Within r²SCAN, Ba₄SnGeP₄ (No. 4) is found to have a cell volume of 620.9 Å³ and a number of formula units Z of 2.

TeSe₂ (No. 5) was studied in rVV10, where its unit cell volume equals 175.4 Å³, its number of atoms in the cell equals 6 and its volume per atom equals 29.23 Å³.